Calculated properties

## K2La2O2Br5 in I4/mmm, No. 139
r²SCAN results
volume of the unit cell: 1209 Å³
number of atoms in the cell: 44